Simulation summary

compound  space group  theory  DOS at the Fermi level [per eV per atom]
tetragonal VFe2Al5  I4/mmm, no. 139  r2SCAN  0.37
LaRh3  P63/mmc  r2SCAN  0.86
TaCo2B2  Cmc21  r2SCAN  0.67
tetragonal La5InGa2  I4/mcm, no. 140  r2SCAN  0.96
rhombohedral Ni3Sn2As2  R-3m, no. 166  r2SCAN  0.63
tetragonal Sc3Zn2Ga  P4/mmm, no. 123  r2SCAN  0.73
rhombohedral La2Zn15Al2  R-3m, no. 166  r2SCAN  0.20
orthorhombic TaReSi  Ima2, no. 46  r2SCAN  0.27
orthorhombic BaNiCuAl5  Imm2, no. 44  r2SCAN  0.29
PdPt6Cu5  P2/m  r2SCAN  0.86
monoclinic Cs2Rb3F6  C2/m, no. 12  r2SCAN  1.00
tetragonal Ba2Sr5Sb3O2  I4/mmm, no. 139  r2SCAN+rVV10  0.40
orthorhombic CoRhP  Pnma, no. 62  r2SCAN  0.55
K3Tl4I8  C2/m  r2SCAN+rVV10  0.13
orthorhombic Mg2ZrIn3  Cmmm, no. 65  r2SCAN  0.31
cubic Y4MgGa12  Im-3m, no. 229  r2SCAN  0.43